Computed values

When Ag1 Fe1 Li1 Ni3 O8 (R3m) is calculated with PBEsol, the magnetic moment per formula unit is 0.22 μB.

When Ba2 Ca1 Ni1 Sr1 (P4/mmm) is calculated with r²SCAN, the net moment per formula unit is 0.00 μB.

We ran r²SCAN on As2 Pd8 Te1 (C2/m) and found that its net moment per formula unit is 0.00 μB.

We ran r²SCAN on K1 Mo2 O9 V1 (Cm) and found that its magnetic moment is 0.00 μB per formula unit.

We ran WC on Al3 Fe5 (Cmmm) and found that its total spin moment is 3.26 μB/formula unit.

We ran mBEEF on Al1 Co8 Ir4 Ta1 Ti2 (Fmm2) (remark: another spin order may be lower) and found that its magnetic moment per formula unit is 10.93 μB.

When Ag5 Pm1 Zn1 (I4̄m2) is calculated with r²SCAN (remark: 4f moments left out), the magnetic moment per formula unit is 0.00 μB.

We ran r²SCAN on LaOs2Si2 (I4/mmm) and found that its net magnetic moment is 0.00 μB/formula unit.

When KMgAs (P4/nmm) is calculated with r²SCAN+rVV10, the magnetic moment is 0.00 μB per formula unit.

We ran r²SCAN on Ag1 Ni1 O6 Se2 (P2₁/c) and found that its total magnetic moment per formula unit is 1.0 μB.

When dialuminum tritelluride (Al₂Te₃) (Pmmn) is calculated with optB86b-vdW, the total spin moment per formula unit is 0.00 μB.

We ran r²SCANh on Gd1 O4 Sb1 (P2/c) (remark: another spin order may be lower) and found that its magnetic moment is 7.00 μB per formula unit.

When BiSiSe3 (R-3) is calculated with HSE06+D3, the net moment is 0.00 μB/formula unit.

We ran r²SCAN+rVV10 on Br1 F4 Tl5 (P4) and found that its magnetic moment is 0.00 μB per formula unit.

When antiperovskite Mn₃ZnN is calculated with LDA (VWN) (remark: other calculations of this phase find no net moment), the net moment per formula unit is 6.93 μB.

When Cs1 Cu3 S4 Ti1 (C222₁) is calculated with r²SCAN+rVV10, the net magnetic moment per formula unit is 0.00 μB.